Calculated properties

BaRh2AsP (Cmcm) by DFT-r2SCAN → unit-cell volume (20 atoms) 413.6 Å³
Sc3RuAl2 (P4/mmm) by DFT-r2SCAN → unit-cell volume (6 atoms) 109.7 Å³
Ag2CuF4 (I4/mmm) by r2SCAN+U → unit-cell volume 193.1 Å³, number of atoms in the cell 14
BaAl2ZrO6 (R32) by rigid-ion Morse (force field) → unit-cell volume (hexagonal axes, 30 atoms) 327.7 Å³
Hg4ZnTe5 (I-4m2) by AM05 → unit-cell volume 693.0 Å³, number of formula units Z 2, volume per atom 34.65 Å³
AlB2-type YB2 (P6/mmm) by DFT-PBE → unit-cell volume 36.38 Å³, number of atoms in the cell 3
C10H22Cl6Ga2Se2 (P-1) by r2SCAN+rVV10 → unit-cell volume 513.2 Å³, number of atoms in the cell 42
HfMo3N4 (P4/mmm) by DFT-PBEsol → unit-cell volume (Z = 1) 82.40 Å³
ordered Cs0.5Li0.5NbS3 (R32) by DFT (LDA) → unit-cell volume (hexagonal axes) 628.5 Å³, number of atoms in the cell 30
In12C2P3N (P1) by DFT-r2SCAN → unit-cell volume 370.3 Å³, number of formula units Z 1, volume per atom 20.57 Å³
NiAl4O7 (Cmcm) by PBE+U → unit-cell volume (Z = 4) 552.5 Å³
cubic perovskite CaSnO3 by DFT-HSE06 → unit-cell volume (Z = 1) 64.62 Å³, volume per atom 12.92 Å³
ω-Zr by r2SCAN+D4 → unit-cell volume 69.12 Å³, number of atoms in the cell 3
KCuPtCl6 (R3) by r2SCAN+rVV10 → unit-cell volume (hexagonal axes) 625.3 Å³, number of atoms in the cell 27
NbRhCuIn (F-43m) by PET-OMat-S (machine-learned potential) → unit-cell volume 258.9 Å³, number of formula units Z 4, volume per atom 16.18 Å³
CaMg2N2 (P-3m1) by RPBE → unit-cell volume 70.11 Å³, number of atoms in the cell 5, volume per atom 14.02 Å³